Computed values

2H-CSi, n-type carriers; PBEsol on HSE06 bands; drift mobility along the a axis at 300 K 1400 cm²/(V s); drift mobility along the c axis at 300 K 2300 cm²/(V s)
wurtzite GaN [P63mc], electrons; PBEsol on HSE06 bands; μ_drift (300 K) 1800 cm²/(V s); 300 K thermoelectric weighted mobility (μ_W) 160 cm²/(V s); carrier diffusion coefficient at 300 K 47 cm²/s; momentum relaxation time at 300 K 210 fs; percentage of resistivity due to acoustic-phonon scattering, rounded to the nearest 5 percent 15; conductivity effective mass at 300 K 0.21 mₑ